Crystal & Space group & Theory & Remark & Result \\
\hline
monoclinic ZrIBr2 & C2 & r2SCAN+rVV10 & - & volume of the conventional unit cell 526.7 Å³; number of formula units Z 4 \\
Fe5PdNi6 & Cmmm & EAM (force field) & - & unit cell volume (Z = 2) 278.8 Å³; volume per atom 11.62 Å³ \\
trigonal YbMg2Sb2 & P-3m1 & PET-OMat-S (machine-learned potential) & doubtful: it relaxed to a cell whose proportions differ from the given one's by over 8% & cell volume V (5 atoms) 134.7 Å³ \\
tetragonal MnFeIr3Ni3 & P-4m2 & DFT (PBEsol) & - & conventional cell volume (Z = 1) 96.57 Å³ \\